Calculated properties

Compound; Space group; System; Functional; E_vac − E_F [eV]
SrZnSi(10-11); P6_3/mmc; Sr termination above Zn; DFT (r2SCAN); 2.48
IrGa2O6; -; (010)-oriented film, thickness: approx. 10 Å, indexing: ordered cell; DFT (LDA); 7.06
Rb3Au7(010); Cmmm; a half-occupied layer of Au termination above Rb; DFT (r2SCAN); 3.42
Mg2Ni3Pt; R-3m; (10-17) surface; DFT (r2SCAN); 4.02
D019 Mn3Ga(20-21); P6_3/mmc; -; DFT (r2SCAN); 4.27
BaSrNiCu2; Cmcm; (010) surface, no spin; DFT (r2SCAN); 2.12
WTc3(210); P4_2/mmc; -; DFT (r2SCAN); 4.48
PdCu3Au4(103); P4/mmm; -; DFT (r2SCAN); 4.95
CsCo2P2; I4/mmm; (001) surface; DFT (r2SCAN); 1.52
Li4Ba; P63/mmc; (10-11) surface, ending in 2 Li over Ba; DFT (r2SCAN); 2.51
Ni5Pt2(001); C2/m; -; DFT (r2SCAN); 4.82
LuGa2(001); Imma; Lu termination above 2 Ga; DFT (r2SCAN); 3.09